Calculated properties

At the DFT-r2SCAN level, a random substitutional alloy of V0.5Ti0.5N (space group Fm-3m, #225) shows a mixing energy of -17.3 meV/atom, an interaction parameter of -0.138 eV per shared site, a density of 5.68 g/cm³ and a volume above Vegard's law of 0.7 %.

According to DFT-r2SCAN, the La-Co-Rh-Pt compound La6CoRhPt2 (space group R3, #146) has a unscreened plasma energy of free electrons of 2.24 eV, a lowest plasmon of 10.86 eV, a plasmonic quality −ε1/ε2 at 633 nm of 0.15, a sunlight absorbed by an opaque piece of 44 %, a daylight through a 10 nm film of 29 % and a width of hyperbolic range of 0.00 eV.

According to r2SCAN shifted to the HSE06 gap, the barium gallium hafnium oxide Ba3Ga2HfO8 (space group P-3m1, #164) has an onset of direct absorption at 1 per μm of 5.51 eV, a calculated onset above band gap of 0.09 eV, an onset of direct absorption at 10 per μm of 6.32 eV, a direct absorption at 589 nm of 0.00 per μm and an efficiency of an ideal solar cell 0.5 μm thick by direct absorption of 0.0 %.

According to DFT-HSE06, MgAlGaHfO6 (space group R3, #146) has an energy of formation of -2.92 eV/atom.